At the r2SCAN shifted to the HSE06 gap level, hexagonal CCaCsFO$_{3}$ [P$\bar{6}$2m, no. 189] shows a refractive index at 589 nm (across c) of 1.63 and a refractive index at 589 nm (along c) of 1.53.
At the PBEsol+DMFT level, monoclinic Fe$_{2}$CoMn$_{3}$ intermetallic [P2/m, no. 10] ((010) plane strained biaxially by -0.5%) shows a largest lasting moment of a d shell in the paramagnet of 0.800 μB, a largest instantaneous moment of a d shell of 2.191 μB and a mass enhancement of the quasiparticles of 1.827.
At the r²SCAN level, orthorhombic CaLa$_{2}$Zn$_{8}$ intermetallic [Immm, no. 71] shows a volume of 21 Å³ per atom.
At the r2SCAN+rVV10 level, an orthorhombic CuTe(001)/orthorhombic Zn$_{2}$SnO$_{4}$(001) [spinel (100)] junction shows a shortest distance across of 2.66 Å and an interface dipole of -0.565 eV.
At the r2SCAN+rVV10 level, tetragonal MgHg$_{2}$CdTe$_{4}$ (magnesium mercury cadmium telluride) [I$\bar{4}$2m, no. 121] shows a field gradient Vzz (Mg) of 0.066 ×10²¹ V/m², a field gradient's asymmetry (Mg) of 0.00, a quadrupole coupling size (Mg) of 0.315 MHz, a highest NQR line (Mg) of 0.095 MHz, a field gradient Vzz (Cd) of 0.80 ×10²¹ V/m² and a field gradient's asymmetry (Cd) of 0.00.
According to a learned potential, harmonic, on a structure that the potential relaxed and DFT didn't, trigonal SrCa$_{2}$P$_{2}$ (strontium calcium phosphide) [P$\bar{3}$m1, no. 164] has a lowest optical phonon at Γ (negative if imaginary) by a learned potential of 113 cm⁻¹, a highest phonon at Γ without the LO shift by a learned potential of 275 cm⁻¹, a lowest phonon among the waves that double the cell (negative if imaginary) by a learned potential of 70 cm⁻¹, a most imaginary phonon (negative, or 0 if there is none) by a learned potential of 0 cm⁻¹, a top of the phonon spectrum by a learned potential of 338 cm⁻¹ and a mean phonon frequency by a learned potential of 182 cm⁻¹.
According to r²SCAN, monoclinic Sr$_{4}$Sn$_{4}$O$_{11}$ (strontium tin oxide) [Pm, no. 6] has a volume of 14 Å³ per atom.
According to r²SCAN, Li3Cu4Ga2 [P-3m1] has a states at the Fermi level per eV per atom of its element (Cu 3d) of 0.11, a states at the Fermi level per eV per atom of its element (Ga 4s) of 0.071 and a states at the Fermi level per eV per atom of its element (Ga 4p) of 0.61.
According to HSE06 with spin–orbit coupling, mobile electrons in tetragonal F$_{13}$RbSb$_{4}$ [I4/m, no. 87] has a Seebeck coefficient at 300 K (doping 1e+18 per cm³) of -612 μV/K, a Seebeck coefficient at 300 K (doping 1e+19 per cm³) of -415 μV/K, a Seebeck coefficient at 300 K (doping 1e+20 per cm³) of -225 μV/K and a Seebeck coefficient at 300 K (doping 1e+21 per cm³) of -73 μV/K.
At the r2SCAN+rVV10 level, orthorhombic Se [P2$_{1}$2$_{1}$2$_{1}$, no. 19] shows an energy above hull of 66 meV/atom, a cohesive energy of 2.64 eV/atom and a density of 4.13 g/cm³. Experimentally, Se (P3121) has a cohesive energy of 233 kJ/mol (enthalpy of atomization at 298 K). Experimentally, Se (grey, P3121) has a density of 4.8 g/cm³ (298 K).
At the MS-B86bl level, Ni substituting for Fe in FeB4 [Pnnm] (1 in 8) shows a density of states within about 0.4 eV of the Fermi level of 0.311 states/eV per atom.
According to r2SCAN+rVV10 shifted to the HSE06 gap, Pb2HgCl4 [C2/m] has a refractive index at long wavelengths of 2.13, an electronic permittivity of 4.54, a refractive index at 589 nm of 2.31, a birefringence at long wavelengths of 0.220, a birefringence at 589 nm of 0.448 and an onset of direct absorption at 1 per μm of 2.34 eV.
According to r²SCAN, rhombohedral V$_{2}$Fe$_{3}$Ge$_{2}$ (vanadium iron germanide) [R3m, no. 160] has a mean on site force constant (V) of 200 N/m, a mean on site force constant (Fe) of 243 N/m and a mean on site force constant (Ge) of 213 N/m.
According to r2SCAN+rVV10, monoclinic Rb$_{3}$NbBr$_{6}$ (rubidium niobium bromide) [P2$_{1}$/c, no. 14] has a net magnetic moment of 0.0 μB per atom.
According to HSE, monoclinic RbS$_{4}$SbSr [P2$_{1}$/m, no. 11] has a calculated least direct gap of 3.08 eV, a calculated band gap with spin-orbit coupling of 3.08 eV and a calculated least direct gap with spin-orbit coupling of 3.08 eV.
According to r²SCAN, monoclinic Na$_{3}$Cd$_{2}$HfO$_{6}$ (sodium cadmium hafnium oxide) [C2/m, no. 12] has a magnetisation of 0.077 T and a spin polarisation at Fermi level of -100 %.